DFT results

Compound & Symmetry & Method & Formation energy [eV atom⁻¹] \\
\hline
Ca4CdO5 & I4/m & r2SCAN meta-GGA & -2.84 \\